DFT results

orthorhombic Al2ZrGe2 (Cmcm, No. 63); r2SCAN; formation energy -0.3 eV/atom
tetragonal AlCuMg4 (I422, No. 97); HSE06; formation energy -0.1 eV/atom
triclinic NbCuO3F (P-1, No. 2); r2SCAN; formation energy -2.3 eV/atom
tetragonal Al4FeCo2 (I4mm, No. 107); PBEsol; formation energy -0.3 eV/atom
monoclinic Er2OS2 (P21/c, No. 14); r2SCAN; formation energy -3.0 eV/atom
monoclinic InZnAgS3 (Cm, No. 8); r2SCAN; formation energy -0.7 eV/atom
monoclinic Bi4Pb7Se13 (C2/m, No. 12); rev-vdW-DF2; formation energy -0.5 eV/atom
orthorhombic Pb3Se4 (Pbam, No. 55); PBEsol; formation energy -0.3 eV/atom
La6MgZn3 (P21/m); r2SCAN; formation energy -0.2 eV/atom
monoclinic NiZnK4Se4 (C2/m, No. 12); HSE06; formation energy -1.0 eV/atom
Ti4Si (Ibam); r2SCAN; formation energy -0.3 eV/atom
orthorhombic SnAgCa4N2 (Amm2, No. 38); r2SCAN; formation energy -0.8 eV/atom
ScAl4P5 (Cmc21); r2SCAN; formation energy -0.8 eV/atom
triclinic C10H13O11Pr (P-1, No. 2); r2SCAN+rVV10; formation energy -1.0 eV/atom
monoclinic FeMn3B3C (Pm, No. 6); r2SCAN; formation energy -0.2 eV/atom
KSb2(PO4)(SO4)2 (P-1); r2SCAN; formation energy -1.8 eV/atom
orthorhombic Sn2Y5Sb2 (Cmce, No. 64); r2SCAN+rVV10; formation energy -1.1 eV/atom
orthorhombic Ag4TiY (Cmmm, No. 65); r2SCAN; formation energy -0.1 eV/atom
CdAsP (I212121); HSEsol; formation energy -0.1 eV/atom
TaWSi3C5 (P3m1); RPA@PBEsol (remark: doubtful: it includes the strain energy of another functional's geometry); formation energy 0.0 eV/atom
orthorhombic In3Cd2Li3 (Immm, No. 71); r2SCAN; formation energy -0.3 eV/atom
monoclinic Os2Se5 (C2/m, No. 12); rSCAN (remark: doubtful: it includes the strain energy of another functional's geometry); formation energy 0.1 eV/atom
hexagonal Sc4GaC2Bi (P-6m2, No. 187); HSE06 (remark: doubtful: it includes the strain energy of another functional's geometry); formation energy -0.7 eV/atom
tetragonal Sc4La (I4/m, No. 87); r2SCAN; formation energy 0.1 eV/atom
cubic Rb3AsS3 (P213, No. 198); r2SCAN+rVV10; formation energy -1.1 eV/atom
monoclinic SrN2Br2 (C2/m, No. 12); r2SCAN+rVV10; formation energy -1.4 eV/atom
rhombohedral Ti2HfC2 (R-3m, No. 166); r2SCAN; formation energy -0.8 eV/atom
La6Rh2C (P21/c); r2SCAN; formation energy -0.5 eV/atom
tetragonal PbBa4O5 (I4/m, No. 87); rSCAN; formation energy -2.5 eV/atom
tetragonal Ag4TeS5 (I4/m, No. 87); r2SCAN; formation energy 0.0 eV/atom
orthorhombic HgCu2SiS2Se2 (Fmm2, No. 42); HSE06; formation energy -0.5 eV/atom
CoPdP (P4/nmm); r2SCAN; formation energy -0.6 eV/atom